Calculated properties

r²SCAN+rVV10 predicts that triclinic C16H24N6O8 [P-1] has an E_above_hull of 155 meV per atom, a cohesive energy of the solid of 4.70 eV per atom and a D_calc of 1.58 g/cm³.
MACE-MPA-0 (machine-learned potential) predicts that monoclinic Ni3PtPd [Pm] has a formation energy per atom of 0.01 eV per atom.
r²SCAN+rVV10 gives monoclinic C8H12O6P2 [P21/c] an E_above_hull of 65 meV per atom, a cohesive energy of the solid of 4.80 eV per atom and a D_calc of 1.70 g/cm³.
r2SCAN predicts that Sc2InN [R-3m] has a Sc 3d partial density of states at the Fermi level per eV per Sc atom of 0.80, an In 5s partial density of states at the Fermi level per eV per In atom of 0.037, an In 5p partial density of states at the Fermi level per eV per In atom of 0.28 and a N 2p partial density of states at the Fermi level per eV per N atom of 0.036.
r2SCAN predicts that orthorhombic Ni2BaSi [Pmmn] has an interband contribution to ε2 at 3 eV of 9.1 and an interband contribution to ε2 at 5 eV of 4.7.
HSE06 gives holes in Tb2Ti2O7 [Fd-3m] a S (600 K, doping 1e+18 cm⁻³) of 779 μV K⁻¹, a S (600 K, doping 1e+19 cm⁻³) of 581 μV K⁻¹, a S (600 K, doping 1e+20 cm⁻³) of 383 μV K⁻¹ and a S (600 K, doping 1e+21 cm⁻³) of 188 μV K⁻¹.
r2SCAN gives orthorhombic NiBaAs2 [Fmm2] an absolute value of eQV_zz/h at the nickel nucleus of 2.16 MHz and a highest nuclear quadrupole resonance frequency of nickel of 1.19 MHz.
r2SCAN gives hexagonal Ga2Ni4TiSc [P-6m2] a volume per atom of 13.6 Å3/atom.
r²SCAN+rVV10 gives rhombohedral Ra2PBr [R-3m] an electric field gradient (EFG) Vzz at radium nuclei of 10.3 ×10²¹ V/m², an asymmetry parameter η of the Ra EFG tensor of 0.00, an electric field gradient (EFG) Vzz at phosphorus nuclei of 1.06 ×10²¹ V/m², an asymmetry parameter η of the P EFG tensor of 0.00, an electric field gradient (EFG) Vzz at bromine nuclei of -1.27 ×10²¹ V/m² and an asymmetry parameter η of the Br EFG tensor of 0.00.
r2SCAN gives aluminum incorporated on the silicon sublattice next to the hydrogen interstitial in 4H-SiC a metastable (-/2-) CTL above the VBM of 1.30 eV.
MACE-MPA-0 (machine-learned potential) gives orthorhombic CdReMn2Ge2 [Cccm] a compression modulus of 97 GPa.
rVV10 predicts that monoclinic SnMo4STe9 [Cm] has a formation energy per atom of -0.16 eV per atom.
PBEsol predicts that monoclinic ordered Mg0.375Cd0.25Zn0.375O [Cm] (at 12 GPa) has a volume per atom of 11.9 Å3/atom.
r2SCAN predicts that orthorhombic Cu6Y2Sr2Ba2O13 [Fmm2] has a square root of the per-axis mean-square displacement (MSD) of Ba at 298 K of 0.085 Å, a square root of the per-axis mean-square displacement (MSD) of Sr at 298 K of 0.097 Å, a square root of the per-axis mean-square displacement (MSD) of Y at 298 K of 0.071 Å, a square root of the per-axis mean-square displacement (MSD) of Cu at 298 K of 0.079 Å and a square root of the per-axis mean-square displacement (MSD) of O at 298 K of 0.099 Å.
r2SCAN gives orthorhombic Ga5Co6Mg [Immm] a maximum sphere-projected spin moment of 0.88 μ_B.
r²SCAN+U+rVV10 gives tetragonal VCs2Cl6 [I4/mmm] a hole effective mass in the ab plane of 5.2 m_e and a c-axis hole mass mh,c of 7.1 m_e.
r2SCAN predicts that amorphous Zr62Ti38 (remark: a learned potential made the glass; some cells are partly ordered) has a material density of 5.90 g/cm³.
r2SCAN predicts that tetragonal Fe4NbHf5 [P4/mmm] has a shear modulus of 71.0 GPa, a modulus of elasticity of 183 GPa, a Poisson ratio (ν) of 0.29, a D_calc of 12.2 g/cm³, a bulk modulus under hydrostatic loading of 142 GPa and a universal anisotropy index A^U of 0.14.
PET-OMat-S (machine-learned potential) gives the orthorhombic WNb11(001) surface [Immm] (9.8 Å film) a specific surface energy of 2.23 J/m^2.
r²SCAN+rVV10 with HSE06 band edges gives SrBi2Ta2O9(100) [Cmc21] with an Y3Ge5(011) [Fdd2] overlayer (remark: this method failed a lab check: a barrier's change between two metals on one substrate) an Ec − EF at the interface of 0.22 eV and an EF − Ev at the interface of 3.51 eV.
r2SCAN predicts that orthorhombic Al2RhBa [Cmcm] has a (ρλ)_max (worst transport axis) of 39.3 ×10⁻¹⁶ Ω m².
r2SCAN gives orthorhombic Co2Sc7S2 [Imm2] an interband ε2 averaged over 800–2500 nm of 32.
r²SCAN+rVV10 predicts that monoclinic CdSbS2Br [C2/m] has a formation energy per atom of -0.65 eV per atom.
r2SCAN predicts that YCu4Si3 [P4/mmm] has a width of the hyperbolic frequency range of 0.00 eV and an interband ε2 averaged over 800–2500 nm of 21.
r²SCAN+rVV10 gives trigonal Bi2Na2Rb3Fr [P3m1] an E_above_hull of 11 meV per atom, a D_calc of 4.43 g/cm³, a spin-orbit-corrected formation energy per atom of -0.491 eV per atom and a N(EF) with SOC of 0.011 per eV per atom.
B3LYP predicts that monoclinic Sn2K2S5 [C2/c] has a cell length a of 11.456 Å, a b-axis lattice constant of 8.109 Å, a lattice parameter c of 11.741 Å and an angle β between lattice vectors a and c of 108.18 °.
r2SCAN predicts that tetragonal V5TiGe2 [P-4m2] (at 12 GPa) has a DOS near EF (about ±0.2 eV) of 1.314 states/eV per atom.
LDA predicts that tetragonal Al4Ga3Sb7 [I-4m2] has a direction-averaged hole mass mh (harmonic mean) of 0.098 m_e.
PET-MAD-S 1.6 (machine-learned potential) gives trigonal RaAs2O6 [P-31m] (+2.4% uniaxial strain along [1-100]) a volume per atom of 14.1 Å3/atom.
r2SCAN gives tetragonal Rh2Mg9Ba [I41/amd] a (ρλ)_max (worst transport axis) of 24.1 ×10⁻¹⁶ Ω m².
r2SCAN gives tetragonal ZnRh4Ge2 [P4/mmm] a volume-specific absorption cross-section σ_abs/V of a small sphere in H₂O (400–700 nm) of 17 μm²/μm³ and a volume-specific absorption cross-section σ_abs/V of a small sphere in H₂O (700–1350 nm) of 7.4 μm²/μm³.
r2SCAN gives monoclinic AgBO2 [C2/m] a formation energy per atom of -1.61 eV per atom.